Calculations on Na₂SrHgSb₂ [P3m1] with PBEsol, quasi-harmonic to first order yield an αL (directional mean, 300 K, PBEsol) of 24.7 10⁻⁶/K, a thermodynamic Gruneisen parameter γth from PBEsol at room temperature of 1.63 and a thermal pressure coefficient αK_T at room temperature (PBEsol) of 2.39 MPa/K.
With PBEsol, quasi-harmonic to first order, we obtain for Zr3B4C [R-3m] an αL (directional mean, 300 K, PBEsol) of 5.1 10⁻⁶/K, an average linear thermal expansion coefficient from 300 to 1000 K calculated with PBEsol of 6.6 10⁻⁶/K, a thermodynamic Gruneisen parameter γth from PBEsol at room temperature of 1.39 and a thermal pressure coefficient αK_T at room temperature (PBEsol) of 3.61 MPa/K.
Calculations on Zr₃Si₂ [P4/mbm] with PBEsol, quasi-harmonic to first order yield an αL (directional mean, 300 K, PBEsol) of 7.1 10⁻⁶/K, an average linear thermal expansion coefficient from 300 to 1000 K calculated with PBEsol of 7.9 10⁻⁶/K, a thermodynamic Gruneisen parameter γth from PBEsol at room temperature of 1.43 and a thermal pressure coefficient αK_T at room temperature (PBEsol) of 2.97 MPa/K.
Calculations on Sr₄Bi₃ [I4̄3d] with PBEsol, quasi-harmonic to first order yield an αL (directional mean, 300 K, PBEsol) of 19.1 10⁻⁶/K, a thermodynamic Gruneisen parameter γth from PBEsol at room temperature of 1.56 and a thermal pressure coefficient αK_T at room temperature (PBEsol) of 1.79 MPa/K.